Simulation summary

TiNb4S8 (No. 194) by r2SCAN meta-GGA → total magnetic moment per atom 0.0 Bohr magnetons per atom
Rb2HgNpBr6 (No. 148) by r²SCAN+rVV10 shifted to the HSE06 gap → long-wavelength index of refraction 1.97, electronic dielectric constant 3.89, n(589 nm) 1.19, long-wavelength birefringence 0.064, 589 nm birefringence 0.675, photon energy hν at the 1 per micron onset of direct absorption 1.83 eV
V3BO (No. 63) by r2SCAN meta-GGA (remark: the magnetic order is undecided) → largest atomic magnetic moment 1.26 μB, μ_0M 0.00 T, Fermi-level spin polarization magnitude 0.00 %
La3Ga5ZrO14 (P321), holes by r²SCAN+SOC → Seebeck coefficient at 900 K and a carrier concentration of 1e+18 cm⁻³ 832 μV/K, Seebeck coefficient at 900 K and a carrier concentration of 1e+19 cm⁻³ 634 μV/K, Seebeck coefficient at 900 K and a carrier concentration of 1e+20 cm⁻³ 436 μV/K, Seebeck coefficient at 900 K and a carrier concentration of 1e+21 cm⁻³ 237 μV/K
Ba3Pd4Bi4 (No. 71) by r²SCAN+rVV10 → theoretical fundamental gap including spin–orbit effects 0.00 eV
tetragonal AlGaAs2 (100) [zincblende (110)]/cubic GeTe (100) junction by r²SCAN+rVV10 → work per unit area to separate the interface into two free surfaces 0.58 J/m2, shortest film–substrate distance 2.54 Å, interface dipole (ID) 0.30 eV
RbNaCd2Sb2 (No. 164) by r²SCAN+rVV10 → electronic density of states N(E_F) with SO coupling 0.008 per eV per atom
Y2VZnN (No. 123) by r2SCAN meta-GGA → volume scaling exponent of the magnetic moment 0.71, B 101 GPa